Calculations on tetragonal NiFe (space group P4/mmm, No. 123) with PBE yield a net magnetic moment of 2.93 μB/formula unit. Calculations on tetragonal Hf₂NbTiO₈ (space group P4̄m2, No. 115) with r2SCAN+rVV10 yield a total spin moment of 0.43 μB/formula unit. Calculations on hexagonal Na₂Ti₄Nb₅N₁₁ (space group P6̄m2, No. 187) with r2SCAN yield a magnetic moment per formula unit of 0.00 μB. Calculations on trigonal LuAlWO₆ (space group P312, No. 149) with r2SCAN+rVV10 yield a net moment of 0.00 μB/formula unit. Calculations on Bi6Mg3Te2Br8 (space group P-1) with r2SCAN yield a magnetic moment of 0.00 μB per formula unit. Calculations on monoclinic CrRuSbO₇ (space group Cc, No. 9) with r2SCAN+U+rVV10 yield a net magnetic moment per f.u. of 2.0 Bohr magnetons. With PBE, we obtain for FeAsO4 (space group I-4) a total spin moment per formula unit of 0.00 μB. With r2SCAN+rVV10, we obtain for Rb2LiAlH6 (space group R-3m) a total magnetic moment of 0.00 μB/formula unit. With r2SCAN+rVV10, we obtain for orthorhombic K₄AgSnBi₂ (space group Pma2, No. 28) a net magnetic moment per f.u. of 0.00 Bohr magnetons. With PBEsol, we obtain for orthorhombic Fe₂CoNi (space group Pmmm, No. 47) a magnetic moment of 7.16 μB/formula unit. With HSEsol, we obtain for triclinic La₁₂BiMg₆Pt₄IrO₃₆ (space group P1̄, No. 2) a net moment of 0.00 μB/formula unit. Calculations on cubic Zr₂Ir₆B (space group Fm3̄m, No. 225) with r2SCAN yield a total magnetic moment of 0.00 μB/formula unit. Calculations on MnVO₃-II with r2SCAN (remark: the magnetic order is undecided) yield a magnetic moment per formula unit of 6.0 μB. With PBEsol, we obtain for Co2PdNi (space group Cmmm) (remark: another spin order may be lower) a magnetic moment per formula unit of 4.50 μB. With HSE06+D3, we obtain for Mg5Te4Se (space group R3m) a magnetic moment of 0.00 μB/formula unit. With r2SCAN, we obtain for cubic Li₂PdCd (space group Fm3̄m, No. 225) a magnetic moment of 0.00 μB/formula unit. Calculations on monoclinic Hg₃In₂Se₆ (space group C2, No. 5) with r2SCAN+rVV10 yield a net moment per formula unit of 0.00 μB. Calculations on VSbF5 (space group C2/c) with r2SCAN+U yield a total spin moment of 0.00 μB/formula unit. With r2SCAN+U+rVV10, we obtain for Pb2Cu9O8 (space group P-1) (remark: the magnetic order is undecided) a magnetic moment of 1.00 μB/formula unit. With r2SCAN+rVV10, we obtain for trigonal LiIr₃ (space group P3̄m1, No. 164) a magnetic moment of 0.00 μB per formula unit. Calculations on monoclinic Ag₂In₈As₇Te₃ (space group C2, No. 5) with r2SCAN yield a magnetic moment per formula unit of 0.00 μB. With LDA+U, we obtain for trigonal MnCl₂ (space group P3̄m1, No. 164) (remark: not the ground state) a total magnetization of 5.00 μB per formula unit. Calculations on rhombohedral Bi₂InSe₄ (space group R3̄m, No. 166) with r2SCAN+rVV10 yield a magnetic moment of 0.00 μB/formula unit. With r2SCAN+rVV10, we obtain for orthorhombic Ca₃P (space group Pnma, No. 62) a magnetic moment of 1.0 μB per formula unit.